Calculated properties

Q: What does AM05 give for the HfRhAs (010) surface [Pnma] (7.8 Å film)?
A: The electronic density of states near the Fermi level (within about 0.2 eV) is 0.529 states/eV per atom.

Task: estimate the r2SCAN+U result for CsRa₂Cr₂F₁₁ [I4/mmm].
Answer: energy above the convex hull 0.0 meV per atom, calculated density 5.16 g/cm^3 and formation energy with SOC -3.526 eV per atom

Q: What does r2SCAN+rVV10 give for Ge2O3 [R-3] (at 600 K)?
A: The 50% thermal conductivity accumulation frequency at 100 nm grain size is 74 cm^-1 and the 90% thermal conductivity accumulation frequency at 100 nm grain size is 182 cm^-1.

Q: What does r2SCAN give for zircon-type CeSiO₄ (at 600 K)?
A: The κ_lat (a axis) is 5.1 W/(m·K), the κL,b is 5.1 W/(m·K) and the κL along c is 6.4 W/(m·K).

Q: What does r2SCAN+SOC give for LiRaRhF6 [P312]?
A: The valence-band spin splitting is 68 meV and the conduction band spin-splitting energy is 28 meV.

Task: estimate the PBEsol result for ScTlCu₂O₄ [P6̄m2] (2 + 2 superlattice).
Answer: cell volume per atom 13.8 Å3/atom

Task: estimate the r2SCAN result for the La₃AgZn₂ (103) surface [P4/mmm] (top layer La₃AgZn₂, then La₃AgZn₂).
Answer: surface energy per unit area 0.86 J/m²

Task: estimate the HSE06+SOC result for holes in RhSbAs [P2₁/c].
Answer: S (600 K, doping 1e+18 cm⁻³) 567 μV/K, S (600 K, doping 1e+19 cm⁻³) 454 μV/K, S (600 K, doping 1e+20 cm⁻³) 264 μV/K and S (600 K, doping 1e+21 cm⁻³) 99 μV/K

Q: What does r2SCAN give for HfNiRu₂B [P4/mmm]?
A: The formation energy from the elements is -0.53 eV per atom.

Q: What does MACE-MPA-0 (machine-learned potential) give for Sc₂PO [R3̄m]?
A: The frequency of the lowest Γ-point optical mode (negative values denote imaginary frequencies) is 134.7 cm^-1.

Task: estimate the HSE06+D3 result for InCl₂Br [C2/m] (+3% shear strain between [010] and [001]).
Answer: theoretical band-gap energy 4.35 eV

Task: estimate the r2SCAN result for Heusler LuCu₂In [Fm3̄m].
Answer: imaginary dielectric function ε2 (interband only) at 3 eV 15 and imaginary dielectric function ε2 (interband only) at 5 eV 9.1

Q: What does r2SCAN give for TiMnPd₄ [C2/m]?
A: The theoretical band-gap energy is 0.00 eV.

Task: estimate the r2SCAN result for CaO [P6₃/mmc] (at 600 K).
Answer: median free path ℓ of the phonons that carry heat 6.3 nm, median speed of heat-carrying phonons 4.2 km/s and median phonon scattering time for heat-carrying modes 1.5 ps

Task: estimate the r2SCAN result for 2H-NbSe₂ [P6₃/mmc] (remark: only rough, in a semimetal).
Answer: Ep,mid/Ep,max of the three principal plasma energies 1

Q: What does r2SCAN+U give for Cr₂MoSiO₆ [P1] (at 600 K)?
A: The 50% thermal conductivity accumulation frequency at 100 nm grain size is 108 cm^-1 and the 90% thermal conductivity accumulation frequency at 100 nm grain size is 241 cm^-1.

Task: estimate the r2SCAN+rVV10 with HSE06 band edges result for the CaFe2O4-type SrIn₂O₄(001)/tetragonal BaTe₂(112) interface.
Answer: band offset VBM(SrIn₂O₄) − VBM(BaTe₂) -2.89 eV and band offset CBM(SrIn₂O₄) − CBM(BaTe₂) -0.48 eV

Task: estimate the r2SCAN+U result for SrMgNiF6 [P-31c].
Answer: cell volume per atom 13.8 Å3/atom

Task: estimate the r2SCAN result for Y₂Ni₃GaGe₄ [P4̄m2].
Answer: mean Bader atomic volume of yttrium 15.2 Å³, mean Bader atomic volume of nickel 14.8 Å³, mean Bader atomic volume of gallium 15.5 Å³ and mean Bader atomic volume of germanium 18.3 Å³

Task: estimate the r2SCAN with HSE06 band edges result for O_Se in Sc₂Se₃ [Fddd] (site 16e at 0.37 0.12 0.12, in the growth that favours it most).
Answer: E_f(q = 0, EF = E_VBM) 0.91 eV

Task: estimate the HSE06+SOC result for Ag₂Sc₂TiS₆ [P3̄1m].
Answer: undoped conductivity σ divided by scattering time τ at 600 K 5.4e-05 ×10¹⁸ per Ω m s and undoped conductivity σ divided by scattering time τ at 900 K 0.0064 ×10¹⁸ per Ω m s

Task: estimate the r2SCAN with HSE06 band edges result for Hᵢ in Ga₃O₃(PO₄) [R3m].
Answer: (1+/1-) charge transition level above the VBM 4.44 eV and (1+/1-) charge transition level below the CBM 0.99 eV

Q: What does r2SCAN give for Cu₂Mn₃TiS₈ [R3̄m]?
A: The density of electronic states at εF is 0.39 per eV per atom.

Task: estimate the r2SCAN+rVV10 result for TlCe₂Se₆ [Immm].
Answer: theoretical band-gap energy 0.00 eV